Computed values

At the BEEF-vdW level, rhombohedral PdAu in R-3m shows a conventional cell volume (hexagonal axes, 6 atoms) of 102.9 Å³.
At the DFT (r2SCAN) level, trigonal HfMoInN in P-3m1 shows a cell volume (Z = 2) of 126.4 Å³.
At the DFT-PBEsol level, hexagonal CsGdS<sub>2</sub> in P6<sub>3</sub>/mmc shows a volume of the conventional unit cell (8 atoms) of 227.9 Å³.
At the SevenNet-l3i5 (machine-learned potential) level, NaCl-type cadmium(II) telluride shows a cell volume of 230.8 Å³ and a number of atoms in the cell of 8.
According to DFT (r2SCAN), orthorhombic Zn<sub>2</sub>ZrO<sub>4</sub> in Pca2<sub>1</sub> has a cell volume (Z = 8) of 642.3 Å³ and a volume per atom of 11.47 Å³.
At the BEEF-vdW level, Pd2InCu3 in P4/mmm shows a unit-cell volume of 91.20 Å³ and a number of formula units Z of 1.
According to GFN1-xTB (tight binding), rhombohedral GaB<sub>3</sub>N<sub>3</sub>P in R3m has a unit cell volume (hexagonal axes) of 214.4 Å³ and a number of atoms in the cell of 24.
According to DFT-PBEsol, lithium cobalt oxide (LiCoO2) in P63/mmc has a cell volume V (Z = 2) of 64.89 Å³ and a volume per atom of 8.111 Å³.
According to PET-OMat-S (machine-learned potential), trigonal MgPb<sub>3</sub>Zn<sub>2</sub>Te<sub>6</sub> in P3m1 has a volume of the unit cell of 459.4 Å³ and a number of atoms in the cell of 12.
At the DFT (r2SCAN) level, rhombohedral SrAgCl<sub>6</sub> in R-3m shows a unit cell volume (hexagonal axes) of 636.2 Å³, a number of formula units Z of 3 and a volume per atom of 26.51 Å³.
At the vdW-DF3-opt2 level, PtCoO2 in R-3m shows a unit cell volume (hexagonal axes) of 123.5 Å³ and a number of formula units Z of 3.
According to r2SCANh+SOC, AgAlSeS in I212121 has a unit cell volume of 364.5 Å³ and a number of formula units Z of 4.
According to r2SCAN+D3(BJ), rock-salt ZnO in Fm-3m has a volume of the conventional unit cell of 76.88 Å³ and a number of formula units Z of 4.
At the PBE+D3(BJ) level, monoclinic YCI in C2/m shows a unit-cell volume (Z = 4) of 287.8 Å³ and a volume per atom of 23.99 Å³.
At the DFT-PBE level, orthorhombic Sc<sub>3</sub>Mn<sub>2</sub>Si<sub>3</sub> in Cmcm shows a volume of the conventional unit cell (32 atoms) of 526.4 Å³.
According to SevenNet-0 (machine-learned potential), hexagonal CrSi (chromium monosilicide) in P6<sub>3</sub>/mmc has a volume of the unit cell of 70.36 Å³ and a number of formula units Z of 2.
At the DFT-PBE level, monoclinic AgMnO<sub>2</sub> in C2/m shows a cell volume of 102.9 Å³ and a number of formula units Z of 2.
According to hybrid DFT (HSE06), BeHfO3 in Pnma has a unit-cell volume of 172.6 Å³, a number of atoms in the cell of 20 and a volume per atom of 8.630 Å³.
According to DFT (r2SCAN), tetragonal Mn<sub>2</sub>Pd<sub>9</sub>Al in P4/mmm has a unit cell volume of 176.5 Å³, a number of atoms in the cell of 12 and a volume per atom of 14.71 Å³.
According to PBE+D4, LiICl2 in R-3m has a unit cell volume (hexagonal axes, Z = 3) of 377.6 Å³.
According to DFT (r2SCAN), tetragonal Sc<sub>2</sub>Ti<sub>3</sub>C<sub>2</sub>N<sub>3</sub> in I4/mmm has a unit-cell volume (20 atoms) of 209.6 Å³ and a volume per atom of 10.48 Å³.
At the rev-vdW-DF2 level, SeO2 in P1 shows a volume of the conventional unit cell (6 atoms) of 95.51 Å³ and a volume per atom of 15.92 Å³.
According to DFT (r2SCAN), tetragonal NaLaYAg in P4mm has a cell volume V of 120.3 Å³ and a number of formula units Z of 1.
According to DFT-PBEsol, triclinic GaAsSSe<sub>3</sub> in P1 has a unit cell volume (Z = 1) of 151.3 Å³.